Simulation summary

At the PBEsol level, CoPtAl$_2$ (space group #4) (uniaxial [100] strain of +1.5%) shows a largest Co–ligand distance in the first coordination shell of 2.958 Å and a mean ε$_{trans}$ of -0.437 %.